molybdenite (molybdenum disulphide) in P6_3/mmc, Nb-on-Mo substitution (Nb_Mo), in the growth regime where the defect forms most readily by r2SCAN+rVV10 with HSE06 band edges (remark: The perfect crystal gains by a distortion that a defect or a carrier set off in another calculation, so it is probably unstable at 0 K, and these numbers are for the undistorted form) → defect formation energy at mid-gap -0.32 eV
monoclinic Nb2P4O15 in P2_1, O self-interstitial (O_i), in the growth regime where the defect forms most readily by r2SCAN with HSE06 band edges (remark: further charges may be stable) → defect formation energy at mid-gap 1.77 eV